Computed values

Q: What does rev-vdW-DF2 give for a Ta dopant on a Hf site in Sc5HfCu4 [P4/mmm] (substituted fraction x = 1/4)?
A: The electronic DOS in a window of about ±0.4 eV centered on the Fermi energy is 0.948 states/eV per atom.

Task: estimate the DFT-HSE06 result for Si5C [Fmmm].
Answer: electronic DOS in a window of about ±0.4 eV centered on the Fermi energy 0.076 states/eV per atom

Task: estimate the AM05 result for Ca2PtRhSi2 [P21/m] (+1.5% biaxial strain in the (001) plane).
Answer: electronic DOS in a window of about ±0.4 eV centered on the Fermi energy 0.572 states/eV per atom

Q: What does DFT-PBEsol give for the neutral H interstitial in MgHfNi4 [F-43m] (24-atom simulation cell)?
A: The electronic DOS in a window of about ±0.4 eV centered on the Fermi energy is 0.729 states/eV per atom.

Task: estimate the DFT-HSE06 result for Ca3Sc2O7 [I4/mmm].
Answer: electronic DOS in a window of about ±0.4 eV centered on the Fermi energy 0.573 states/eV per atom

Q: What does DFT (LDA) give for Ca4Au3Bi [R-3m]?
A: The electronic DOS in a window of about ±0.4 eV centered on the Fermi energy is 0.481 states/eV per atom.

Task: estimate the DFT-HSE06 result for a Zr dopant on a La site in LaScAl4 [F-43m] (25% Zr substitution).
Answer: electronic DOS in a window of about ±0.4 eV centered on the Fermi energy 0.417 states/eV per atom

Task: estimate the HSE06+D3(BJ) result for C12H8Br2AuN4 [P-1] (at p = 5 GPa) (remark: doubtful: the average over energy may be far from the value at the Fermi level itself, and can even change the other way).
Answer: electronic DOS in a window of about ±0.4 eV centered on the Fermi energy 0.103 states/eV per atom

Q: What does DFT-PBEsol give for TaNbAu8Ag2 [P4/mmm] (-0.75% uniaxial deformation along [001])?
A: The electronic DOS in a window of about ±0.4 eV centered on the Fermi energy is 0.468 states/eV per atom and the uniaxial normal stress (compression negative) is -0.388 GPa.

Task: estimate the DFT-HSE06 result for CrTe5 [Cmcm].
Answer: electronic DOS in a window of about ±0.4 eV centered on the Fermi energy 0.309 states/eV per atom, spin polarisation in the vicinity of the Fermi level 63.85 % and maximum site-projected spin moment 3.410 μB

Task: estimate the WC result for TiV3Co4Si4 [Pm].
Answer: electronic DOS in a window of about ±0.4 eV centered on the Fermi energy 0.774 states/eV per atom

Task: estimate the DFT (LDA) result for V5Cr [Cmmm].
Answer: electronic DOS in a window of about ±0.4 eV centered on the Fermi energy 1.430 states/eV per atom